Calculated properties

r2SCAN+rVV10 gives Li2FeI4 in P-42m a conventional cell volume (Z = 1) of 239.0 Å³.
r2SCAN+rVV10 predicts that CuAlTa4Te4 in P422 has a conventional cell volume (20 atoms) of 522.8 Å³.
HSEsol gives Ru2Cu3 in R-3m a conventional cell volume (hexagonal axes, 15 atoms) of 185.7 Å³.
r2SCAN meta-GGA predicts that Rh2S3 in R-3c has a conventional cell volume (hexagonal axes, Z = 6) of 490.2 Å³.
r2SCAN meta-GGA predicts that Ti4Mo3Ir in Pmmm has a conventional cell volume (8 atoms) of 123.1 Å³.
r2SCAN meta-GGA gives ZnZr6S4 in Cmcm a conventional cell volume (Z = 4) of 825.0 Å³ and a volume per atom of 18.75 Å³.
PET-OMat-S (machine-learned potential) gives Cs2ScAgCl6 in P4/mmm a conventional cell volume of 307.2 Å³, a number of formula units Z of 1 and a volume per atom of 30.72 Å³.
GGA-PBEsol gives cubic Cu3N a conventional cell volume (4 atoms) of 54.26 Å³.
r2SCAN meta-GGA gives Mg4Se3S in Pm-3m a conventional cell volume of 158.3 Å³, a number of formula units Z of 1 and a volume per atom of 19.79 Å³.
r2SCAN meta-GGA predicts that Na3AsS4 in I-43m has a conventional cell volume (16 atoms) of 350.1 Å³.
r2SCAN meta-GGA gives CsPu2F8 in C2/m a conventional cell volume of 361.5 Å³, a number of formula units Z of 2 and a volume per atom of 16.43 Å³.
HSE06 hybrid DFT gives LiAuH2 in R-3m a conventional cell volume (hexagonal axes, Z = 3) of 129.8 Å³.
SCAN predicts that TaSi in P-6m2 has a conventional cell volume of 31.14 Å³ and a number of atoms in the cell of 2.
r2SCAN meta-GGA gives Li2AgPSe4 in I-42m a conventional cell volume (Z = 2) of 370.7 Å³.
GGA-PBE gives Si-XII a conventional cell volume (hexagonal axes) of 437.5 Å³, a number of atoms in the cell of 24 and a volume per atom of 18.23 Å³.
GGA-PBEsol gives InN in P-6m2 a conventional cell volume of 25.91 Å³ and a number of formula units Z of 1.